crystal, symmetry, case, functional, remark, result
monoclinic OsPS, P2₁/c, p-type conduction, r2SCAN+SOC, "The undoped crystal's own electrons and holes change the coefficient by 10 μV/K or more up to 10¹⁹ per cm³ at 900 K, and the second set's often at heavier doping and lower temperature too. Those values hang on the gap, and on giving electrons and holes the same relaxation time. r2SCAN usually makes a gap too narrow. HSE06 gives these bands a gap of 1.56 eV", Seebeck coefficient at 600 K (doping 1e+18 per cm³) 764 μV/K; Seebeck coefficient at 600 K (doping 1e+19 per cm³) 566 μV/K; Seebeck coefficient at 600 K (doping 1e+20 per cm³) 370 μV/K; Seebeck coefficient at 600 K (doping 1e+21 per cm³) 180 μV/K
cubic CaCu₃Cr₂Sb₂O₁₂, Pn3̄, -, DFT-HSE06, -, calculated least direct gap 3.33 eV; calculated band gap with spin-orbit coupling 3.28 eV